[r²SCAN] ScAlV2O8 (I-4m2) (remark: doubtful: two programs disagree under PBEsol): formation energy referenced to the I41/amd phases of ScVO4 and AlVO4 = 76.19 meV atom⁻¹